{"compound": "TiTaSe", "space_group": "P4/nmm", "method": "r2SCAN", "bulk elastic modulus [GPa]": 55}
{"compound": "C26H24Cl2CoN4O8", "space_group": "P-1", "method": "r2SCAN+rVV10", "magnetization M [Bohr magnetons per atom]": 0.05}
{"compound": "Pnma SrRuO3(100) on F-43m SiGe(110)", "method": "r2SCAN+rVV10", "shortest interatomic distance across the interface [Å]": 1.65, "interfacial dipole [eV]": -0.06}
{"compound": "As2Se2S", "space_group": "C2/m", "method": "r2SCAN+rVV10", "G-modulus [GPa]": 9.7, "modulus of elasticity in tension [GPa]": 25.3, "Poisson's ratio": 0.31, "density ρ [g/cm^3]": 4.75, "B [GPa]": 17.1, "universal elastic anisotropy index": 5.1}